Simulation summary

MgZrAgZn in No. 216 / r²SCAN / unscreened plasma energy of the conduction electrons: 4.87 eV / lowest plasmon frequency: 12.98 eV / plasmonic FOM (−Re ε/Im ε) at 633 nm: 0.13 / solar absorptance α_s (opaque): 44 % / visible light transmission (VLT) through a 10 nm film: 29 % / ⟨ε_2^inter⟩ (800–2500 nm): 22
Mo3Rh5 in No. 38 / r²SCAN / unscreened plasma energy of the conduction electrons: 4.27 eV / minimum unscreened plasma energy over polarizations: 3.60 eV / lowest plasmon frequency: 10.50 eV / solar absorptance α_s (opaque): 32 % / visible light transmission (VLT) through a 10 nm film: 9 % / hyperbolic bandwidth: 0.00 eV